Simulation summary

According to r²SCAN, monoclinic TaPd₂Au₂ [C2/m] has a volume of 16.1 Å³/atom.